Computed values

Q: What does r2SCAN+rVV10, harmonic, at constant volume give for WC-type zirconium monotelluride (ZrTe) (element: Te)?
A: The harmonic heat capacity at 298 K by r2SCAN is 47.4 J/(mol K).

Task: estimate the r2SCAN, harmonic, at constant volume result for Zn2PN3 (Cmc21).
Answer: harmonic heat capacity at 298 K by r2SCAN 99.0 J/(mol K)

Task: estimate the r2SCAN, harmonic, at constant volume result for LuCuS2 (P3m1).
Answer: harmonic heat capacity at 298 K by r2SCAN 92.0 J/(mol K)

Q: What does r2SCAN, harmonic, at constant volume give for KLiHfTe3 (Cmcm)?
A: The harmonic heat capacity at 298 K by r2SCAN is 141.6 J/(mol K).

Q: What does r2SCAN+rVV10, harmonic, at constant volume give for SrIrH7 (P212121)?
A: The harmonic heat capacity at 298 K by r2SCAN is 100.8 J/(mol K).

Task: estimate the r2SCAN, harmonic, at constant volume result for La4Pt2Au (Fdd2).
Answer: harmonic heat capacity at 298 K by r2SCAN 172.2 J/(mol K)

Q: What does r2SCAN, harmonic, at constant volume give for ScPtZn (Cmcm)?
A: The harmonic heat capacity at 298 K by r2SCAN is 71.1 J/(mol K).

Task: estimate the r2SCAN, harmonic, at constant volume result for MoNiB2 (Pnma) (element: Ni).
Answer: harmonic heat capacity at 298 K by r2SCAN 72.0 J/(mol K)

Task: estimate the r2SCAN, harmonic, at constant volume result for NaYCu2O4 (P4/mmm).
Answer: harmonic heat capacity at 298 K by r2SCAN 165.6 J/(mol K)

Task: estimate the r2SCAN, harmonic, at constant volume result for MgPt (P4/mmm).
Answer: harmonic heat capacity at 298 K by r2SCAN 45.8 J/(mol K)

Task: estimate the r2SCAN, harmonic, at constant volume result for LuPt (Pm-3m).
Answer: harmonic heat capacity at 298 K by r2SCAN 49.2 J/(mol K)

Task: estimate the r2SCAN, harmonic, at constant volume result for Li3Pd2 (R-3m).
Answer: harmonic heat capacity at 298 K by r2SCAN 110.0 J/(mol K)